Computed values

monoclinic Sn3Ge3S3TeSe2 (Cm, no. 8); GGA-PBEsol; unit cell volume (24 atoms): 567.1 Å³